Calculated properties

Within DFT (r2SCAN), Li2AgSn2 (space group I4_1/amd) is found to have an elastic stiffness constant C11 of 86.6 GPa, an elastic stiffness constant C12 of 18.7 GPa, an elastic stiffness constant C13 of 40.1 GPa, an elastic stiffness constant C33 of 62.2 GPa, an elastic stiffness constant C44 of 34.8 GPa and an elastic stiffness constant C66 of 14.0 GPa.

Rb2SnSbH (space group P2_1/m) was studied in r²SCAN+rVV10 shifted to the HSE06 gap, where its calculated blueshift of the absorption onset from the bandgap equals 0.23 eV, its direct absorption onset at α = 10 μm⁻¹ equals 2.24 eV, its α_dir(589 nm) equals 4.6 per μm and its theoretical maximum power conversion efficiency of a 0.5 μm thick solar cell from direct absorption equals 24.0 %.

NdRh3B2 (space group P6/mmm) was studied in DFT (r2SCAN) (remark: 4f moments left out), where its net spin moment equals 0.00 μB/atom.

Within DFT (r2SCAN), Ba3Ga2 (space group C2/c) is found to have a spectral width of the hyperbolic regime of 0.00 eV and a mean interband ε″ (800–2500 nm) of 27.